AlBAs<sub>2</sub> (C2/m) by LDA (remark: doubtful: it relaxed to a cell whose proportions differ from the given one's by over 8%) -> unit-cell volume 263.5 Å³, number of atoms in the cell 16
ZnAl4 (R-3m) by r2SCAN -> unit-cell volume (hexagonal axes, 15 atoms) 234.5 Å³
Hg<sub>4</sub>CdSe<sub>2</sub>Te<sub>3</sub> (Imm2) by r2SCAN -> unit-cell volume (20 atoms) 658.6 Å³, volume per atom 32.93 Å³
ZrAgIn (P-6m2) by r2SCAN -> unit-cell volume (Z = 1) 61.65 Å³, volume per atom 20.55 Å³
Ba<sub>3</sub>MnFe<sub>2</sub>O<sub>9</sub> (P6<sub>3</sub>mc) by HSE06 -> unit-cell volume (Z = 2) 379.5 Å³
TiNbAl<sub>4</sub> (F-43m) by SCAN -> unit-cell volume 377.5 Å³, number of atoms in the cell 24
Ca<sub>6</sub>SO<sub>2</sub>I<sub>6</sub> (P-31m) by r²SCAN+D3(BJ) -> unit-cell volume (15 atoms) 428.4 Å³, volume per atom 28.56 Å³
manganese orthotitanate (P4<sub>3</sub>22) by r²SCAN+U -> unit-cell volume 326.8 Å³, number of formula units Z 4
WTaMoRu<sub>5</sub> (Cm) by PET-OMat-S (machine-learned potential) -> unit-cell volume 238.4 Å³, number of formula units Z 2
FeF2 (C2/m) by r²SCAN+U -> unit-cell volume (18 atoms) 218.9 Å³
LiCuGa<sub>2</sub>Se<sub>4</sub> (I-42m) by PBEsol -> unit-cell volume 350.9 Å³, number of atoms in the cell 16, volume per atom 21.93 Å³
Ru<sub>2</sub>Ni (P-3m1) by MACE-MPA-0 (machine-learned potential) -> unit-cell volume 39.46 Å³, number of formula units Z 1
InGa<sub>3</sub>Te<sub>4</sub> (P3) by r²SCAN+rVV10 -> unit-cell volume 1850 Å³, number of atoms in the cell 56
NaLaSn<sub>2</sub>O<sub>6</sub> (R3) by PBEsol -> unit-cell volume (hexagonal axes) 384.9 Å³, number of atoms in the cell 30
Y<sub>11</sub>Mg<sub>9</sub>Pd<sub>4</sub> (Cmmm) by r2SCAN -> unit-cell volume (Z = 2) 1222 Å³, volume per atom 25.45 Å³
Zn<sub>4</sub>InScO<sub>7</sub> (P6<sub>3</sub>/mmc) by PBE -> unit-cell volume (Z = 2) 334.3 Å³
Li<sub>2</sub>RhH<sub>3</sub> (I4/mmm) by r²SCAN+rVV10 -> unit-cell volume 91.92 Å³, number of atoms in the cell 12
Sb4S3Se3 (Pm) by PET-MAD-S 1.6+D3(BJ) (machine-learned potential) -> unit-cell volume 529.3 Å³, number of formula units Z 2
caesium calcium bromide (Pnma) by r²SCAN+rVV10 -> unit-cell volume 700.8 Å³, number of formula units Z 4
Sc<sub>2</sub>AgGa (Fm-3m) by r2SCAN -> unit-cell volume (Z = 4) 310.5 Å³
CoNiCu (P3m1) by r2SCAN -> unit-cell volume 32.91 Å³, number of formula units Z 1
Ga<sub>2</sub>SeS (R3m) by r²SCAN+D3(BJ) -> unit-cell volume (hexagonal axes) 275.2 Å³, number of atoms in the cell 12
Cs<sub>3</sub>RbO<sub>2</sub> (R-3m) by r2SCAN -> unit-cell volume (hexagonal axes) 1205 Å³, number of formula units Z 6
W<sub>6</sub>Mo (C2/m) by PBEsol -> unit-cell volume (Z = 2) 219.0 Å³
HfNb3Si4 (Pm) by PET-OMat-S (machine-learned potential) -> unit-cell volume (8 atoms) 127.4 Å³
PbGa<sub>2</sub>SiS<sub>6</sub> (P1) by r²SCAN+rVV10 -> unit-cell volume 227.8 Å³, number of formula units Z 1
W<sub>3</sub>Mo<sub>5</sub>N<sub>8</sub> (Cm) by PET-OMat-S (machine-learned potential) -> unit-cell volume 325.7 Å³, number of atoms in the cell 32
caesium niobate (P4mm) by r2SCAN -> unit-cell volume 90.30 Å³, number of atoms in the cell 5
ScTaTi<sub>2</sub>P<sub>2</sub> (I4mm) by r²SCAN-L -> unit-cell volume (Z = 2) 186.8 Å³
SnSiO4 (Pmn21) by SevenNet-0 (machine-learned potential) -> unit-cell volume (12 atoms) 122.7 Å³
double perovskite Ba<sub>2</sub>LuNbO<sub>6</sub> by r2SCAN -> unit-cell volume (40 atoms) 589.6 Å³
ScFeGa<sub>5</sub> (P4/mmm) by HSE06 -> unit-cell volume (7 atoms) 111.5 Å³